Computed values

r2SCAN predicts that ZnRhNiNb [F-43m] has a formation enthalpy of -0.35 eV atom⁻¹.
r2SCAN+U predicts that V2Ni10MgO16 [R-3m] has a theoretical density of 5.67 g/cm³.
r2SCAN+U gives MoZnO2 [R-3m] (remark: has imaginary modes; may be too low, without LO-TO splitting) a phonon cutoff frequency of 562 1/cm.
r2SCAN gives B2 AgSc [Pm-3m] an rms atomic displacement of scandium per Cartesian direction at 298 K of 0.098 Å and an rms atomic displacement of silver per Cartesian direction at 298 K of 0.127 Å.
HSE06 + SOC predicts that holes in ZnBa2N2 [I4/mmm] has a highest power factor normalised by the relaxation time at 300 K with a Seebeck coefficient of magnitude no less than 100 microvolts per K of 22 ×10¹⁰ W/(m K² s).
r2SCAN+rVV10 and r2SCAN predicts that Ba2MgAsP [Cmc21] has an electron Fröhlich coupling constant of 1.02, a conduction-band polaron binding energy of 28 meV, an electron effective mass including polaronic renormalisation of 0.54 m_e, a valence-band Fröhlich constant of 1.16, an E_bind of the hole polaron of 32 meV and a m* (hole polaron) of 0.69 m_e.
r2SCAN predicts that Al3Co [Pnma] has a mean atomic volume of 14.0 Å³/atom.
r2SCAN+U shifted to the HSE06 gap gives ReMnPb2O6 [I4mm] a refractive index in the long-wavelength limit of 2.50, a high-frequency dielectric constant of 6.26, an index of refraction at 589 nm of 2.51, an optical birefringence (λ → ∞) of 0.055, a Δn at 589 nm of 0.167 and a direct absorption onset at α = 1 μm⁻¹ of 1.97 eV.
r2SCAN predicts that K2Zn3Se4O12 [C2/c] (absolute temperature 300 K) has a cubic-to-harmonic force ratio in percent at classical thermal displacements of 17, a four-phonon scattering as a percentage of all scattering of heat-carrying phonons of 25 and a coherences' conductivity κC as a percentage of total lattice thermal conductivity of 51.
RPA+ on HSE06's orbitals predicts that a Schottky pair in CsBr (caesium bromide) (CsCl-type) (remark: not checked against measurements) has a formation energy at infinite separation (fully ionized defects) of 1.47 eV.
r2SCAN+rVV10 predicts that UBa2Rb3Te6 [C2/m] has a mean atomic volume of 42.4 Å³/atom.
r2SCAN predicts that rocksalt caesium fluoride(100) [Fm-3m] (CsF-terminated, with CsF beneath) has an offset of occupied surface levels above the VB edge of 0.20 eV and an average surface stress (fxx + fyy)/2 (positive in tension) of 0.4 N/m.
HSE06 gives O_As in AlAs (aluminium arsenide) a charge-state transition level (0/1-) referenced to the VBM of 1.50 eV and a charge-state transition level (0/1-) under the CBM of 0.60 eV.
r2SCAN predicts that the (011) surface of Sc2ZrN [Immm] (ending in half a plane of Zr over Sc) has an E_surf of 1.63 J m⁻².
r2SCAN with HSE06 band edges gives a TaB/ZnS (110) stack (remark: this method failed its lab check) a Schottky barrier height for electrons of 1.09 eV and a Schottky barrier height for holes of 2.26 eV.
r2SCAN gives Cu4SiP8 [I41/a] a Cu-projected mean phonon frequency of 136 1/cm, a Si-projected mean phonon frequency of 360 1/cm and a P-projected mean phonon frequency of 318 1/cm.
r2SCAN gives BiOF (bismuthyl fluoride) [P21/c] a distance to the convex hull of 30 meV atom⁻¹, a cohesive energy per atom of 3.92 eV atom⁻¹, a theoretical density of 8.05 g/cm³ and an energy of formation including the spin-orbit interaction of -1.752 eV atom⁻¹. Experiment gives BiOF (E0_1 type, P4/nmm) a density of 9.1 g/cm³.
r2SCAN gives CuLuCaSe2S [Cmcm] a calculated direct band gap of 1.69 eV.
HSE06 + SOC predicts that electrons in Y4N2Se2S [C2/m] has a (S²σ/τ)_max at T = 300 K of 11 ×10¹⁰ W/(m K² s), a (S²σ/τ)_max at T = 600 K of 20 ×10¹⁰ W/(m K² s) and a (S²σ/τ)_max at T = 900 K of 28 ×10¹⁰ W/(m K² s).
r2SCAN+rVV10 gives C15H12CoN6O3 [P-1] an energy per unit area required to peel a layer from the bulk of 17.4 meV/Å^2, an energy cost per atom of exfoliating a layer of 34 meV atom⁻¹, a single-layer ionization energy (IE) of 5.01 eV, an electron affinity (EA) of a single layer of 3.85 eV and a net magnetic moment of the monolayer of 3 μB per formula unit.
r2SCAN gives Co8Mn3Si5 [Pm-3m] a DOS(EF) of 0.19 per eV per atom.
r2SCAN shifted to the HSE06 gap predicts that PuO5As [C2/c] has a direct absorption onset at α = 1 μm⁻¹ of 3.19 eV, a calculated energy difference ΔE (absorption onset minus band gap) of 0.32 eV, a direct absorption onset at α = 10 μm⁻¹ of 3.82 eV, an α_dir(589 nm) of 0.00 per μm and a maximum theoretical PV efficiency for a 0.5-micrometer-thick absorber (direct absorption only) of 3.0 %.
HSE06 gives C15H11ClN2O3 [P-1] a calculated VBM–CBM gap of 4.29 eV.
r2SCAN gives AgY5Se8 [F-43m] a powder SHG coefficient of 7.63 pm/V, a maximum second-order NLO coefficient d for co-polarized fundamental and SH waves of 10.4 pm/V, a refraction index of 2.458 and a Miller's ratio of 0.060 pm/V.
HSE06 + SOC predicts that CuYBaSeS2 [Cmcm] has a thermopower S (undoped, T = 900 K) of -347 μV/K.
r2SCAN+rVV10 predicts that Bi2Ba2O2Se3 [C2/m] has an effective mass of electrons of 0.39 m_e.
HSE06 predicts that TiCuBi2O6 [P21/c] has a maximum absolute local magnetic moment on Cu (atomic-sphere integration) of 0.75 μ_B.
PBEsol gives CsY2TlSe4 [P-6m2] (+1% uniaxial strain along [0001], other dimensions held) a lowest optical phonon frequency at Γ (imaginary shown as negative) of 35.75 1/cm, an average high-frequency dielectric constant of 6.945, a direction-averaged n(0) of 2.635 and an optical birefringence (extraordinary minus ordinary) of -0.084.
r2SCAN with HSE06 band edges gives O_i in Ta3LaO9 [Pnma] (in the growth regime where the defect forms most readily) an E_f(q = +2, EF = E_VBM) of 1.12 eV, an E_f(q = +1, EF = E_VBM) of 1.12 eV, an E_f(q = 0, EF = E_VBM) of 2.23 eV, an E_f(q = -1, EF = E_VBM) of 4.42 eV and an E_f(q = -2, EF = E_VBM) of 5.35 eV.
r2SCAN predicts that ScIr4ZnGa2 [P4/mmm] has a ⟨V_Bader⟩(Sc) of 8.7 Å3, a ⟨V_Bader⟩(Ir) of 18.8 Å3, a ⟨V_Bader⟩(Zn) of 9.6 Å3 and a ⟨V_Bader⟩(Ga) of 10.4 Å3.
r2SCAN predicts that MgCr2O7 (magnesium bichromate) [P21] has an effective mass of electrons of 11.00 m_e.
r2SCAN+U+rVV10 gives Mg3NiCl8 [R-3m] a maximum local spin magnetic moment μ_spin within a sphere of 1.68 μ_B.